Calculated properties

Calculations on CsNb6S8 in P-6 with r2SCAN with the coupling to phonons yield a γ (r2SCAN) of 7.10 mJ/(mol K²). With r2SCAN with the coupling to phonons, we obtain for titanium molybdenum carbide (Ti₂MoC₂) in C2/m a γ (r2SCAN) of 9.21 mJ/(mol K²).